Calculated properties

We ran MS-B86bl on CGeSiSn (space group P3m1, #156) (at a pressure of 10 GPa) and found that its density of states within about 0.2 eV of the Fermi energy is 0.033 states/eV per atom.
When C3HfNbTa (space group Imm2, #44) (lattice fixed to that of VHfTaC3) is calculated with r2SCAN, the density of states within about 0.2 eV of the Fermi energy is 0.263 states/eV per atom, the polarization-averaged intraband plasma energy is 6.645 eV and the product of resistivity and electron mean free path, averaged over directions is 9.650 10⁻¹⁶ Ω m².
We ran PBEsol on AlLu (space group Pm-3m, #221) and found that its density of states within about 0.2 eV of the Fermi energy is 0.402 states/eV per atom, its mean magnitude of the group velocity on the Fermi surface is 6.366 10⁵ m/s, its G_H is 39.67 GPa, its Young's modulus (Voigt–Reuss–Hill average) is 100.7 GPa, its C11 is 89.96 GPa and its C12 is 64.11 GPa.
We ran PBEsol on AgCu2Sn4 (space group R-3m) and found that its density of states within about 0.2 eV of the Fermi energy is 0.402 states/eV per atom.
We ran r2SCAN on Ni2Pt2W (space group C2/m, #12) and found that its density of states within about 0.2 eV of the Fermi energy is 0.734 states/eV per atom.
We ran r2SCAN on Pt3Au (space group Cmmm) and found that its density of states within about 0.2 eV of the Fermi energy is 1.139 states/eV per atom, its polarization-averaged intraband plasma energy is 7.129 eV and its product of resistivity and electron mean free path, averaged over directions is 5.794 10⁻¹⁶ Ω m².
When Cu7Ge2V (space group I4/mmm, #139) (lattice fixed to that of VPt7Ge2) is calculated with PBEsol, the density of states within about 0.2 eV of the Fermi energy is 0.622 states/eV per atom, the spin polarization ratio near the Fermi energy is 25.46 % and the maximum local spin moment is 2.149 μB.
We ran LDA on B2 RuV (space group Pm-3m, #221) (+1.2% uniaxial deformation along [111]) and found that its density of states within about 0.2 eV of the Fermi energy is 1.605 states/eV per atom, its mean magnitude of the group velocity on the Fermi surface is 3.104 10⁵ m/s, its energy relative to the unstrained structure is 1.615 meV/atom and its uniaxial normal stress (compression negative) is 3.271 GPa.
When Ti2W (space group I4/mmm, #139) (ε_biax = +3% in the (001) plane, all other strains zero) is calculated with r2SCAN, the density of states within about 0.2 eV of the Fermi energy is 1.661 states/eV per atom, the mean magnitude of the group velocity on the Fermi surface is 2.519 10⁵ m/s, the energy relative to the unstrained structure is 31.19 meV/atom and the ⟨σ_∥⟩ (tension positive) is 9.261 GPa.
When Ag4Cu5Ru (space group P3m1, #156) is calculated with r2SCAN, the density of states within about 0.2 eV of the Fermi energy is 0.389 states/eV per atom, the spin polarization ratio near the Fermi energy is -8.72 % and the maximum local spin moment is 1.074 μB.
We ran PBEsol on AlCoRu2 (space group P4/mmm, #123) and found that its density of states within about 0.2 eV of the Fermi energy is 1.264 states/eV per atom, its mean magnitude of the group velocity on the Fermi surface is 2.489 10⁵ m/s, its spin polarization ratio near the Fermi energy is -44.67 %, its G_H is 112.0 GPa, its Young's modulus (Voigt–Reuss–Hill average) is 292.0 GPa and its C11 is 424.5 GPa.
When AlOs6Si (space group P4/mmm, #123) (lattice fixed to that of Ni6AlSi) is calculated with optB88-vdW, the density of states within about 0.2 eV of the Fermi energy is 1.107 states/eV per atom.
We ran HSE06 on InRh2Zn (space group P4/mmm, #123) (under biaxial strain of -1% in the (110) plane) and found that its density of states within about 0.2 eV of the Fermi energy is 0.261 states/eV per atom, its mean magnitude of the group velocity on the Fermi surface is 7.631 10⁵ m/s, its energy relative to the unstrained structure is 3.256 meV/atom and its ⟨σ_∥⟩ (tension positive) is -3.572 GPa.
We ran r²SCAN-L on Ti4Mo3 (space group C2/m) and found that its density of states within about 0.2 eV of the Fermi energy is 1.312 states/eV per atom.
We ran N12 on La2PtAs2 (space group P63/mmc) and found that its density of states within about 0.2 eV of the Fermi energy is 0.194 states/eV per atom.
Measurements on Mn3Si (Fm-3m) find an ordered moment of 1.72 μB (D0_3, for Mn, 4.2 K, C site). We ran HISS on Heusler-type Mn3Si and found that its density of states within about 0.2 eV of the Fermi energy is 0.414 states/eV per atom, its spin polarization ratio near the Fermi energy is -59.90 % and its maximum local spin moment is 4.330 μB.
We ran r²SCAN+SOC on PtRu2 (space group P6_3/mmc, #194) and found that its density of states within about 0.2 eV of the Fermi energy is 1.105 states/eV per atom.
When PdAuIn2 (space group P-3m1) is calculated with r2SCAN, the density of states within about 0.2 eV of the Fermi energy is 0.403 states/eV per atom and the mean magnitude of the group velocity on the Fermi surface is 9.524 10⁵ m/s.
We ran mBEEF on CoCuRhTi (space group Pmmm, #47) and found that its density of states within about 0.2 eV of the Fermi energy is 0.360 states/eV per atom, its mean magnitude of the group velocity on the Fermi surface is 4.053 10⁵ m/s, its spin polarization ratio near the Fermi energy is -67.79 % and its maximum local spin moment is 1.349 μB.
We ran vdW-DF2 on AgGa4NiPt2 (space group Pm, #6) and found that its density of states within about 0.2 eV of the Fermi energy is 0.333 states/eV per atom.
When AsCuS (space group P-3m1, #164) (under biaxial strain of -2.4% in the (10-10) plane) is calculated with HISS, the density of states within about 0.2 eV of the Fermi energy is 0.163 states/eV per atom, the energy relative to the unstrained structure is 8.027 meV/atom and the ⟨σ_∥⟩ (tension positive) is -3.058 GPa.
When Nb4Si4TaTi (space group P4/m, #83) is calculated with HSE06, the density of states within about 0.2 eV of the Fermi energy is 0.399 states/eV per atom.
When Au5Ag4Sb (space group P3m1) is calculated with LDA, the density of states within about 0.2 eV of the Fermi energy is 0.262 states/eV per atom.
We ran HISS on the (110) LiNi2Si surface (space group Fm-3m, #225) (9.7 Å thick film) and found that its density of states within about 0.2 eV of the Fermi energy is 0.388 states/eV per atom.